- Cs3As2F9 (P-3m1): DFT (r2SCAN) calculated smallest valence-to-conduction band separation at the same k-point 4.02 eV